DFT results

| Crystal | Space group | Method | Result |
|---|---|---|---|
| WY$_2$ | I4/mmm, #139 | r2SCAN meta-GGA | enthalpy of formation 0.54 eV/atom |
| PaBa$_2$CsS$_5$ | Immm, #71 | r2SCAN+rVV10 | electron band mass 4.80 m_e |
| Pt3ZnSi5 | C2/c | r2SCAN meta-GGA | hyperbolic spectral bandwidth Δ(ħω) 0.00 eV; mean imaginary part of the interband dielectric function from 800 to 2500 nm 27 |
| In$_3$Ir$_2$Ba$_2$ | C2/m, #12 | r2SCAN meta-GGA | hyperbolic spectral bandwidth Δ(ħω) 0.00 eV; mean imaginary part of the interband dielectric function from 800 to 2500 nm 34 |